B1 SrO | AM05 | cell volume V: 136.2 Å³ | number of formula units Z: 4
PbFe₅ [P3̄m1] | r²SCAN | cell volume V (Z = 1): 83.23 Å³ | volume per atom: 13.87 Å³